| formula | space group | theory | splitting of the top two valence bands [eV] |
|---|---|---|---|
| Tb3In5S12 | P21/m | r2SCAN | 0.03 |